{"compound": "Hf4SSe6Te", "space_group": "Cm, No. 8", "method": "HSE06+D3", "average volume per atom [A^3/atom]": 26}
{"compound": "GeBi2Se4", "space_group": "R-3m", "system": "at 1 GPa", "method": "r2SCAN+rVV10", "average volume per atom [A^3/atom]": 26}
{"compound": "RhTaTi2", "space_group": "P4/mmm, No. 123", "method": "r²SCAN", "average volume per atom [A^3/atom]": 16}
{"compound": "NbO4Sc", "space_group": "Cmc21, No. 36", "system": "(001) plane strained biaxially by +2.4%", "method": "r²SCAN", "average volume per atom [A^3/atom]": 13}
{"compound": "Mg3N4PbSr", "space_group": "P-1, No. 2", "system": "P1-type order, 27% pairs of dissimilar atoms", "method": "r²SCAN", "average volume per atom [A^3/atom]": 15}
{"compound": "NaSr2AgCl6", "space_group": "R3", "method": "r²SCAN", "average volume per atom [A^3/atom]": 28}
{"compound": "HfNi2Si2", "space_group": "Fmmm", "method": "GGA-PBEsol", "average volume per atom [A^3/atom]": 13}
{"compound": "AlHf6In3Ti6", "space_group": "Fmm2, No. 42", "method": "GGA-PBEsol", "average volume per atom [A^3/atom]": 19}
{"compound": "Au2Hf", "space_group": "I4/mmm, No. 139", "method": "HSE", "average volume per atom [A^3/atom]": 18}
{"compound": "BeCd3SeTe3", "space_group": "P3m1, No. 156", "method": "GGA-PBEsol", "average volume per atom [A^3/atom]": 30}
{"compound": "Br5SnTlZn", "space_group": "C2/c, No. 15", "method": "r2SCAN+rVV10", "average volume per atom [A^3/atom]": 34}
{"compound": "NbNi4Al", "space_group": "F-43m", "method": "PET-OMat-S (machine-learned potential)", "average volume per atom [A^3/atom]": 12}